First-principles data

crystal  space group  system  theory  theoretical band gap [eV]
Ba3MnS5  #140  -  HSE  1.0
C16H20N8O8Zn  #2  -  HSE  3.9
La2Ir2Ag  Immm  -  r²SCAN  0.0
Ba8CoTi3Si8O32  P4  -  HSE  3.2
Rb4KNaBi2  #187  -  HSE  0.3
CuSb  #11  at a pressure of 2 GPa  rMS-RPBEl  0.0
CuAl4As3Te2  I-4m2  -  r²SCAN  1.0
MgMnInO4  #91  -  HSE  2.6